Simulation summary

DFT (r2SCAN) gives Y<sub>2</sub>TiN<sub>2</sub> (No. 166) a cell volume (hexagonal axes) of 236.0 Å³ and a number of formula units Z of 3.